Simulation summary

[B3LYP] calcite-type FeBO3 (remark: the highest polar mode's): frequency of the q = 0 transverse optical mode = 1195 1/cm
[rev-vdW-DF2] beta-GaN: frequency of the q = 0 transverse optical mode = 527 1/cm; vs measured: zone-centre TO phonon 555 cm⁻¹ (zincblende, 298 K, Raman)
[HSE] rocksalt SrSe (Fm-3m, #225): frequency of the q = 0 transverse optical mode = 132 1/cm; vs measured: zone-centre TO phonon 141 cm⁻¹
[HSE06+D3] spinel ZnCr2S4 (remark: D3 may have made this false; the highest polar mode's): frequency of the q = 0 transverse optical mode = 391 1/cm